{"formula": "Ac2InTe", "sg": "Fm-3m", "xc": "r2SCAN meta-GGA", "volume of the unit cell (Z = 4) [Å³]": 560.5, "volume per atom [Å³]": 35.03}
{"formula": "ScB5N6", "sg": "#189", "xc": "rev-vdW-DF2", "volume of the unit cell (12 atoms) [Å³]": 113.3}
{"formula": "SnAu2Sb", "sg": "#26", "xc": "PET-OMat-S (machine-learned potential)", "volume of the unit cell [Å³]": 184.4, "number of formula units Z": 2}
{"formula": "Nb2HfC2Si", "sg": "#156", "xc": "MACE-MPA-0 (machine-learned potential)", "volume of the unit cell [Å³]": 82.00, "number of formula units Z": 1, "volume per atom [Å³]": 13.67}
{"formula": "CuNaAs", "sg": "#194", "xc": "PET-OMat-S (machine-learned potential)", "volume of the unit cell [Å³]": 124.6, "number of formula units Z": 2}
{"formula": "gamma-InSe", "sg": "R3m", "xc": "DFT-LDA", "volume of the unit cell (hexagonal axes, 12 atoms) [Å³]": 338.7}
{"formula": "LuYO3", "sg": "#156", "xc": "GGA-PBEsol", "volume of the unit cell [Å³]": 64.54, "number of atoms in the cell": 5, "volume per atom [Å³]": 12.91}
{"formula": "TlRb2SbI6", "sg": "#87", "xc": "r2SCAN+rVV10", "volume of the unit cell (20 atoms) [Å³]": 920.2}
{"formula": "Rh4ScLa2P3", "sg": "#115", "xc": "r2SCAN meta-GGA", "volume of the unit cell (10 atoms) [Å³]": 176.8}
{"formula": "Ag2BaSiSe2Te2", "sg": "#5", "xc": "HSE06 hybrid DFT", "volume of the unit cell [Å³]": 473.8, "number of formula units Z": 2, "volume per atom [Å³]": 29.61}
{"formula": "PtSnS4", "sg": "#10", "xc": "PBE+D3(BJ)", "volume of the unit cell (6 atoms) [Å³]": 119.9}
{"formula": "MnNbAs", "sg": "#62", "xc": "GGA-PBE", "volume of the unit cell (12 atoms) [Å³]": 176.6}
{"formula": "1T-zirconium disulphide", "xc": "revPBE+D3", "volume of the unit cell [Å³]": 62.91, "number of formula units Z": 1, "volume per atom [Å³]": 20.97}
{"formula": "CuCo2ZrB2", "sg": "#65", "xc": "r2SCAN meta-GGA", "volume of the unit cell [Å³]": 126.4, "number of formula units Z": 2}
{"formula": "Ga2AlSb3", "sg": "P3m1", "xc": "PET-MAD-S 1.6 (machine-learned potential)", "volume of the unit cell (6 atoms) [Å³]": 174.7}
{"formula": "BiRhCl6", "sg": "R-3", "xc": "r2SCAN+rVV10", "volume of the unit cell (hexagonal axes) [Å³]": 568.6, "number of formula units Z": 3}
{"formula": "Rh5W", "sg": "#65", "xc": "r2SCAN meta-GGA", "volume of the unit cell [Å³]": 168.0, "number of atoms in the cell": 12}
{"formula": "Ca2Ge", "sg": "Pnma", "xc": "r2SCAN+rVV10", "volume of the unit cell [Å³]": 329.0, "number of atoms in the cell": 12}
{"formula": "CuYbP", "sg": "#194", "xc": "r2SCAN meta-GGA", "volume of the unit cell [Å³]": 105.3, "number of atoms in the cell": 6}
{"formula": "In4SnSb4", "sg": "I4/m", "xc": "r2SCAN+rVV10", "volume of the unit cell (18 atoms) [Å³]": 500.4, "volume per atom [Å³]": 27.80}
{"formula": "Ga2HgSe3", "sg": "#11", "xc": "r2SCAN meta-GGA", "volume of the unit cell [Å³]": 384.2, "number of atoms in the cell": 12}
{"formula": "HgTe", "sg": "F-43m", "xc": "r2SCAN meta-GGA", "volume of the unit cell [Å³]": 284.1, "number of atoms in the cell": 8}
{"formula": "AlInO3", "sg": "#194", "xc": "GGA-PBEsol", "volume of the unit cell [Å³]": 109.3, "number of atoms in the cell": 10, "volume per atom [Å³]": 10.93}
{"formula": "LuSi2TaO8", "sg": "I-4m2", "xc": "GGA-PBE", "volume of the unit cell [Å³]": 262.0, "number of formula units Z": 2, "volume per atom [Å³]": 10.92}
{"formula": "manganese gallium oxide", "sg": "#148", "xc": "r2SCAN+U", "volume of the unit cell (hexagonal axes) [Å³]": 1735, "number of formula units Z": 18}
{"formula": "RuSi", "sg": "Fm-3m", "xc": "r2SCAN meta-GGA", "volume of the unit cell [Å³]": 114.7, "number of atoms in the cell": 8}
{"formula": "AlIn2As3", "sg": "#44", "xc": "GGA-PBEsol", "volume of the unit cell [Å³]": 314.6, "number of formula units Z": 2, "volume per atom [Å³]": 26.21}
{"formula": "NiNbMo", "sg": "#46", "xc": "vdW-DF3-opt2", "volume of the unit cell (12 atoms) [Å³]": 175.7}
{"formula": "Rh4InAs3", "sg": "Imm2", "xc": "r2SCAN meta-GGA", "volume of the unit cell (16 atoms) [Å³]": 262.6}
{"formula": "BaAu2SnS4", "sg": "C2221", "xc": "HSEsol", "volume of the unit cell [Å³]": 801.6, "number of formula units Z": 4, "volume per atom [Å³]": 25.05}
{"formula": "Ga2InPd4Sc", "sg": "#123", "xc": "GGA-PBEsol", "volume of the unit cell [Å³]": 125.6, "number of atoms in the cell": 8}
{"formula": "RuSmGe", "sg": "#129", "xc": "HSE06 hybrid DFT", "volume of the unit cell [Å³]": 132.7, "number of formula units Z": 2}